trigonal PbNa2S2 [P-3m1] was studied in r²SCAN, where its mode-averaged longitudinal polar-optical phonon energy equals 23 meV.